First-principles data

Crystal	Space group	Theory	Result
Ru5 W1	P$\bar{6}$2m	MACE-MPA-0 (machine-learned potential)	cell volume V (6 atoms) 86.21 Å³; volume per atom 14.37 Å³
Ag1 Ca1 P1	P6$_3$/mmc	optB88-vdW	cell volume V (Z = 2) 127.0 Å³